First-principles data

We ran DFT-PBEsol on GaNiLa₂ in P4/mmm and found that its cell volume (Z = 1) is 93.06 Å³.
We ran DFT (r2SCAN) on WC-type NbN and found that its cell volume is 21.72 Å³, its number of atoms in the cell is 2 and its volume per atom is 10.86 Å³.
We ran DFT-PBEsol on NaNCO in R3m and found that its cell volume (hexagonal axes) is 170.2 Å³ and its number of atoms in the cell is 12.
When RhMnY₂O₆ in P2₁/c is calculated with DFT-PBE, the cell volume is 228.8 Å³ and the number of atoms in the cell is 20.
When ZrSiC₂ in P4̄m2 is calculated with DFT-PBE, the cell volume (Z = 1) is 53.81 Å³ and the volume per atom is 13.45 Å³.
We ran DFT (r2SCAN) on Cu3N in P6322 and found that its cell volume is 86.51 Å³ and its number of atoms in the cell is 8.
When Ba2AlGa3O8 in P1 is calculated with DFT-PBEsol, the cell volume is 216.1 Å³ and the number of formula units Z is 1.
When CrBaF₄ in I4/mcm is calculated with DFT-PBE, the cell volume (Z = 4) is 419.0 Å³.
When RuZr₃Sc₃Te₂ in P6̄2m is calculated with DFT (r2SCAN), the cell volume (Z = 1) is 192.2 Å³ and the volume per atom is 21.36 Å³.
We ran r²SCAN+rVV10 on Ag₂BaSiSe₃S in Cm and found that its cell volume is 398.7 Å³ and its number of atoms in the cell is 16.
We ran Stillinger-Weber (force field) on ZnHg₃S₃Te in Pm and found that its cell volume (8 atoms) is 206.4 Å³ and its volume per atom is 25.80 Å³.
When WHfSi in F4̄3m is calculated with DFT (r2SCAN), the cell volume (Z = 4) is 235.3 Å³ and the volume per atom is 19.61 Å³.